First-principles data

When BaMg2(BO3)2 (P-1) is calculated with DFT (r2SCAN), the band center of the strongest IR absorption is 1302 1/cm, the intensity of the strongest IR band is 2508 km/mol, the total intensity of the IR-active modes is 7268 km/mol and the highest LO frequency of the IR-active modes is 1424 1/cm. We ran DFT (r2SCAN) on NaTbS2 (R-3m) and found that its band center of the strongest IR absorption is 184 1/cm, its intensity of the strongest IR band is 1170 km/mol, its total intensity of the IR-active modes is 1525 km/mol and its highest LO frequency of the IR-active modes is 311 1/cm. When AuSiF6 (P-1) is calculated with r²SCAN and HSE06, the band center of the strongest IR absorption is 595 1/cm, the intensity of the strongest IR band is 997 km/mol, the total intensity of the IR-active modes is 3105 km/mol and the highest LO frequency of the IR-active modes is 923 1/cm. When NH4V(NH3)O(PO4) (P2_1) is calculated with r²SCAN+U+rVV10 and HSE06, the band center of the strongest IR absorption is 3181 1/cm, the intensity of the strongest IR band is 1347 km/mol, the total intensity of the IR-active modes is 12397 km/mol and the highest LO frequency of the IR-active modes is 3502 1/cm. We ran r²SCAN+U and PBEsol+U on CoAl4B2O10 (P21/c) and found that its band center of the strongest IR absorption is 1043 1/cm, its intensity of the strongest IR band is 1928 km/mol, its total intensity of the IR-active modes is 14049 km/mol and its highest LO frequency of the IR-active modes is 1174 1/cm. We ran r²SCAN and PBEsol+U on BiGaCr2S6 (P2_1/m) and found that its band center of the strongest IR absorption is 306 1/cm, its intensity of the strongest IR band is 822 km/mol, its total intensity of the IR-active modes is 3594 km/mol and its highest LO frequency of the IR-active modes is 420 1/cm. When C10H16CdN2O4S4 (P-1) is calculated with r²SCAN+rVV10 and r²SCAN, the band center of the strongest IR absorption is 2142 1/cm, the intensity of the strongest IR band is 2445 km/mol, the total intensity of the IR-active modes is 6270 km/mol and the highest LO frequency of the IR-active modes is 3139 1/cm. When BaO2 (C2/c) is calculated with DFT (r2SCAN), the band center of the strongest IR absorption is 182 1/cm, the intensity of the strongest IR band is 313 km/mol, the total intensity of the IR-active modes is 940 km/mol and the highest LO frequency of the IR-active modes is 372 1/cm. We ran r²SCAN+rVV10 and r²SCAN on DyCo(CN)6·4H2O (Cmcm) and found that its band center of the strongest IR absorption is 3493 1/cm, its intensity of the strongest IR band is 3388 km/mol, its total intensity of the IR-active modes is 13128 km/mol and its highest LO frequency of the IR-active modes is 3751 1/cm. When Zn3BeS4 (R3m) is calculated with DFT (r2SCAN), the band center of the strongest IR absorption is 392 1/cm, the intensity of the strongest IR band is 1105 km/mol, the total intensity of the IR-active modes is 2980 km/mol and the highest LO frequency of the IR-active modes is 621 1/cm. We ran r²SCAN+rVV10 and r²SCAN on ZrS2 (P6_3mc) and found that its band center of the strongest IR absorption is 162 1/cm, its intensity of the strongest IR band is 2367 km/mol, its total intensity of the IR-active modes is 2463 km/mol and its highest LO frequency of the IR-active modes is 349 1/cm. We ran DFT (r2SCAN) on Nd3WO6(BO3) (P6_3) and found that its band center of the strongest IR absorption is 1314 1/cm, its intensity of the strongest IR band is 2404 km/mol, its total intensity of the IR-active modes is 13322 km/mol and its highest LO frequency of the IR-active modes is 1349 1/cm. We ran r²SCAN+rVV10 and r²SCAN on SbOF (Pbca) and found that its band center of the strongest IR absorption is 428 1/cm, its intensity of the strongest IR band is 315 km/mol, its total intensity of the IR-active modes is 1944 km/mol and its highest LO frequency of the IR-active modes is 697 1/cm. We ran r²SCAN+U and HSE06 on SmTiO3 (Pnma) and found that its band center of the strongest IR absorption is 359 1/cm, its intensity of the strongest IR band is 879 km/mol, its total intensity of the IR-active modes is 5069 km/mol and its highest LO frequency of the IR-active modes is 685 1/cm. We ran r²SCAN+U and HSE06 on MgCoO2 (P2_1/m) and found that its band center of the strongest IR absorption is 393 1/cm, its intensity of the strongest IR band is 548 km/mol, its total intensity of the IR-active modes is 2392 km/mol and its highest LO frequency of the IR-active modes is 671 1/cm. We ran r²SCAN and HSE06 on CuGeF6 (P-1) and found that its band center of the strongest IR absorption is 565 1/cm, its intensity of the strongest IR band is 495 km/mol, its total intensity of the IR-active modes is 2085 km/mol and its highest LO frequency of the IR-active modes is 725 1/cm. When Sr2YCu2AlO7 (Ima2) is calculated with r²SCAN and HSE06, the band center of the strongest IR absorption is 812 1/cm, the intensity of the strongest IR band is 977 km/mol, the total intensity of the IR-active modes is 8342 km/mol and the highest LO frequency of the IR-active modes is 875 1/cm. We ran r²SCAN+rVV10 and r²SCAN on CuCd2GaSe4 (I-42m) and found that its band center of the strongest IR absorption is 234 1/cm, its intensity of the strongest IR band is 382 km/mol, its total intensity of the IR-active modes is 1263 km/mol and its highest LO frequency of the IR-active modes is 250 1/cm. When Sr3Sc2O5Se (P4/mmm) is calculated with DFT (r2SCAN), the band center of the strongest IR absorption is 316 1/cm, the intensity of the strongest IR band is 3032 km/mol, the total intensity of the IR-active modes is 10003 km/mol and the highest LO frequency of the IR-active modes is 811 1/cm.